Computed values

Compound & Space group & Method & Remark & Result \\
\hline
monoclinic BCs$_{3}$P$_{2}$ & C2/c & r2SCAN & - & unit cell volume 895.4 Å³; number of formula units Z 4; volume per atom 37.31 Å³ \\
tetragonal BaO$_{2}$Sr & P4/mmm & rigid-ion Morse (force field) & - & unit cell volume 76.11 Å³; number of atoms in the cell 4 \\
trigonal Ge$_{2}$In$_{2}$La & P$\bar{3}$m1 & HSE06 & - & unit cell volume (5 atoms) 130.0 Å³ \\
orthorhombic yttrium orthochromite & - & MACE-MPA-0 (machine-learned potential) & not the ground state & unit cell volume (Z = 4) 229.3 Å³ \\
FeAgAl2 & P4/nmm & r2SCAN & - & unit cell volume (8 atoms) 110.3 Å³ \\
trigonal Al$_{2}$AsGaP$_{2}$ & P3m1 & CHGNet 0.3.0+D3(BJ) (machine-learned potential) & - & unit cell volume 125.6 Å³; number of formula units Z 1 \\
monoclinic potassium metaphosphate & P2$_{1}$/c & r2SCAN & - & unit cell volume (Z = 4) 300.8 Å³ \\
orthorhombic vanadium(III) oxide chloride & Pmmn & r²SCAN+D3(BJ) & - & unit cell volume 97.94 Å³; number of atoms in the cell 6 \\
alpha-diplatinum silicide & - & PET-OMAD-S (machine-learned potential) & - & unit cell volume 85.17 Å³; number of formula units Z 2 \\
monoclinic Ba$_{4}$CaGe & P2$_{1}$/m & r2SCAN & - & unit cell volume 629.0 Å³; number of formula units Z 2 \\
hexagonal zirconium mononitride & P$\bar{6}$m2 & PBE & - & unit cell volume (Z = 1) 24.90 Å³ \\
trigonal HfN$_{3}$W$_{2}$ & P$\bar{3}$m1 & PBEsol & - & unit cell volume (Z = 1) 62.60 Å³ \\
rhombohedral Cl$_{6}$Cu$_{2}$InTl & R$\bar{3}$ & r2SCAN & - & unit cell volume (hexagonal axes) 831.2 Å³; number of atoms in the cell 30 \\
rhombohedral Al$_{3}$GaO$_{6}$ & R3 & SevenNet-l3i5+D3(BJ) (machine-learned potential) & - & unit cell volume (hexagonal axes) 267.0 Å³; number of formula units Z 3 \\
monoclinic F$_{2}$O$_{2}$Rb & C2/m & AM05 & doubtful: it relaxed to a cell whose proportions differ from the given one's by over 8% & unit cell volume (Z = 2) 222.1 Å³; volume per atom 22.21 Å³ \\
Lu4Sc9Si2S11 & P-1 & r2SCAN & - & unit cell volume (Z = 1) 488.3 Å³ \\
Ca2SiSe4 & Pnma & HSEsol & - & unit cell volume (Z = 4) 776.2 Å³ \\
trigonal As$_{2}$O$_{6}$Pb & P$\bar{3}$1m & RPBE & - & unit cell volume (9 atoms) 126.2 Å³ \\
monoclinic Ag$_{2}$Ba$_{2}$Se$_{5}$Th & C2/m & PET-MAD-S 1.6 (machine-learned potential) & - & unit cell volume (20 atoms) 584.1 Å³ \\
rhombohedral AuCuLaMg & R3m & WC & - & unit cell volume (hexagonal axes) 259.4 Å³; number of atoms in the cell 12 \\
monoclinic CuHgI$_{6}$U & C2 & r²SCAN+rVV10 & - & unit cell volume (Z = 2) 674.8 Å³ \\
triclinic Cd$_{4}$SSe$_{2}$Te$_{3}$Zn$_{2}$ & P1 & PBEsol & - & unit cell volume (12 atoms) 337.9 Å³; volume per atom 28.16 Å³ \\
rhombohedral InLa$_{2}$Y$_{2}$ & R$\bar{3}$m & r2SCAN & - & unit cell volume (hexagonal axes, Z = 3) 501.1 Å³ \\
monoclinic C$_{2}$H$_{6}$Mg & P2$_{1}$/c & r²SCAN+D3(BJ) & - & unit cell volume (Z = 4) 299.2 Å³; volume per atom 8.312 Å³ \\
orthorhombic rubidium ferrite & - & r²SCAN+U & - & unit cell volume (64 atoms) 1078 Å³ \\
C4H7BrINO2 & Cc & PBEsol & - & unit cell volume 906.0 Å³; number of formula units Z 4 \\
Mg5Zn3S4Se4 & Cm & PET-MAD-S 1.6 (machine-learned potential) & - & unit cell volume 740.9 Å³; number of formula units Z 2; volume per atom 23.15 Å³ \\
orthorhombic cadmium thioindate & Fmm2 & PET-OMat-S (machine-learned potential) & - & unit cell volume 750.6 Å³; number of atoms in the cell 28 \\
tetragonal CNbNi & P4/nmm & PBEsol & - & unit cell volume 66.90 Å³; number of formula units Z 2 \\
tetragonal Ta$_{3}$W$_{2}$ & I4/mmm & r²SCAN+rVV10 & - & unit cell volume (Z = 2) 169.1 Å³ \\
Sc6Rh5Si & Cmmm & r2SCAN & - & unit cell volume 403.0 Å³; number of atoms in the cell 24 \\
orthorhombic yttrium orthotantalate & F222 & PBE & - & unit cell volume (Z = 4) 359.9 Å³; volume per atom 14.99 Å³ \\